Formula  Space group  Case  Method  Remark  Result  observed
triclinic C6H20N6O8Pt  P-1  -  HSE  -  computed bandgap energy 4.77 eV  -
hexagonal Au3V2Sb4  P6_3/mmc  -  r²SCAN  -  E_f -0.08 eV/atom  -
antifluorite sodium monosulfide  -  -  r2SCAN0  -  E_f -1.31 eV/atom  formation enthalpy -1.26 eV/atom (298 K)
Ta3Ru  P4/mmm  -1.5% biaxial strain in the (001) plane  optPBE-vdW  -  mean atomic volume 16.9 A^3/atom  -
fluorite-type Sn2Pt  Fm-3m  -1.2% biaxial strain parallel to (110)  HSE  without LO-TO splitting  top zone-centre optical mode 153 1/cm  -
rhombohedral SrZrO3 (strontium zirconium trioxide)  R-3  (0001) surface  r²SCAN  -  surface energy per unit area 0.84 J m⁻²  -
orthorhombic ZrGeTe3  Pnma  -  r2SCAN+rVV10  -  electron DOS effective mass 1.9 m_e; N_C (300 K) 6.6e+19 cm⁻³; E_CB2 − E_CB1 0.00 eV; hole effective mass 0.74 m_e; hole density-of-states effective mass 1.3 m_e; effective DOS N_v (T = 300 K) 3.6e+19 cm⁻³  -
Sc2Pt2Au  P4/mbm  -  r²SCAN  -  ħω_p 4.56 eV; root-mean-square Fermi velocity 4.87 ×10⁵ m/s; figure of merit ρ_0λ 13.1 ×10⁻¹⁶ Ω m²; smallest principal plasma frequency 4.17 eV; largest principal plasma frequency 5.24 eV; product of resistivity and electron mean free path along the most favourable axis 10.6 ×10⁻¹⁶ Ω m²  -
AlMoO3  C2/c  -  r2SCAN+U  -  E_f -2.58 eV/atom  -
rhombohedral V2Ni6O9  R-3  -  r2SCAN+U  -  largest atomic magnetic moment 1.66 μ_B; magnetization 0.00 T; energy of the lowest non-ferromagnetic order relative to the ferromagnetic state -41 meV per magnetic atom  -
monoclinic HfTe4  P2_1/m  -  r2SCAN+D4  -  G 16 GPa; Young's modulus of elasticity 39 GPa  -
Cu2HgSiTe2Se2  C2  -  HSE06 + SOC  -  S (undoped, highest-σ direction, 600 K) -136 μV/K; S (undoped, highest-σ direction, 900 K) -196 μV/K; intrinsic thermopower along the second most conductive direction at 600 K -426 μV/K; intrinsic thermopower along the second most conductive direction at 900 K -311 μV/K; thermoelectric power of the undoped crystal along its least conducting principal axis at 600 K -541 μV/K; thermoelectric power of the undoped crystal along its least conducting principal axis at 900 K -289 μV/K  -
TlBeGaBr4  P21/m  -  r2SCAN+rVV10  -  VB1–VB2 splitting 0.19 eV  -
La3Rh2Zn4  C2/m  -  r²SCAN  -  G 15.0 GPa; Young's modulus of elasticity 41.9 GPa; Poisson's ratio σ 0.40; theoretical density 7.37 g/cm³; bulk modulus B 62.8 GPa; universal anisotropy index A^U 1.0  -
Ag3Sn  P-6m2  -  r²SCAN  -  main component V_zz of the EFG tensor at Sn -5.51 ×10²¹ V/m²; asymmetry parameter of the electric field gradient at Sn 0.00  -
a-W–Zr (71 at.% W and 29 at.% Zr)  -  -  r²SCAN  a learned potential made the glass; some cells are partly ordered; this method failed its lab check  κ_total(100 K) 2.12 W m⁻¹ K⁻¹; κ_total(150 K) 3.01 W m⁻¹ K⁻¹; κ_total(200 K) 3.87 W m⁻¹ K⁻¹; κ_total(250 K) 4.73 W m⁻¹ K⁻¹; κ_total(400 K) 7.31 W m⁻¹ K⁻¹; κ_total(500 K) 9.05 W m⁻¹ K⁻¹  -
tetragonal Ir4La2GeAs3  P-4m2  -  r²SCAN  -  lightness (L*) 71; CIELAB a* 3; CIELAB b* 0.00; CIELAB chroma C* 3  -
RhCu3Al6  Pnnm  -  r²SCAN  -  E_f -0.36 eV/atom  -
tetragonal NbSiO4  I4_1/amd  -  r²SCAN  -  u_rms of Nb along c at 298 K 0.046 Å; rms displacement of Nb perpendicular to c at 298 K 0.053 Å; u_rms of Si along c at 298 K 0.045 Å; rms displacement of Si perpendicular to c at 298 K 0.061 Å; u_rms of O along c at 298 K 0.061 Å; rms displacement of O perpendicular to c at 298 K 0.084 Å  -
Ca3Pd4Al2  C2/m  -  r²SCAN  -  ρλ figure of merit along the worst transport axis 31.9 ×10⁻¹⁶ Ω m²  -
Rb2Cu2USe4  C2/m  -  r2SCAN+rVV10  -  average electron effective mass 10.00 m_e  -
monoclinic ScY5N6  C2/m  at T = 300 K  r²SCAN  -  κ_L along a in a single 100 nm grain 5.4 W m⁻¹ K⁻¹; lattice thermal conductivity along the b axis within a single 100 nm grain 5.2 W m⁻¹ K⁻¹; lattice thermal conductivity κ_L of an individual 100 nm crystallite along the c axis 5.4 W m⁻¹ K⁻¹  -
cubic RhSbS  P2_13  holes  HSE06 + SOC  -  maximum PF/τ at 300 K 20 ×10¹⁰ W/(m K² s); maximum PF/τ at 600 K 54 ×10¹⁰ W/(m K² s); maximum PF/τ at 900 K 79 ×10¹⁰ W/(m K² s)  -
rhombohedral SmH2Br  R-3m  -  r2SCAN+rVV10  -  minimum samarium–hydrogen bond distance d_min 2.23 Å; minimum samarium–bromine bond distance d_min 2.96 Å  -
Pd5SiP  P4/mmm  -  HSE  -  mean atomic volume 14.4 A^3/atom  -
monoclinic CdNaSbTe3  P2_1/m  -  r2SCAN+rVV10  -  energy above the convex hull 51 meV per atom; cohesive energy per atom 2.60 eV/atom; theoretical density 5.47 g/cm³; formation energy per atom including spin-orbit coupling -0.468 eV/atom  -
orthorhombic InTi3N  Pmmm  in the Zr3InN lattice  r²SCAN  -  DOS near E_F (about ±0.2 eV) 0.775 states/eV per atom; direction-averaged ω_p 2.674 eV; orientation-averaged ρλ product 19.39 10⁻¹⁶ Ω m²  -
rhombohedral Sn2Na3ClF6  R-3c  vacancy on the Na sublattice (V_Na), 12c (0, 0, 0.18)  r2SCAN with HSE06 band edges  -  emission bandwidth at 300 K for electron capture by a center of charge 0 0.75 eV  -
4H-gallium monoselenide  -  uniaxially strained by +2% along [1-100], zero transverse strain  rVV10  -  lowest zone-centre optic mode frequency (negative when imaginary) 11.40 1/cm  -
orthorhombic C5H6Br2N2  Cmce  -  r²SCAN  -  r2SCAN E_g w/o SOC 3.03 eV  -
orthorhombic Sn3O2F2  Pnma  -  r2SCAN+rVV10  -  fluorine 2p occupation number per atom 5.6; occupied F 2p band centre relative to the VBM -4.35 eV  -
I4/m Nb5Se4(100) on I-42d CuGaS2(103)  -  -  r2SCAN+rVV10  -  smallest cross-interface atomic separation 2.38 Å; potential step due to the interface dipole -1.52 eV  -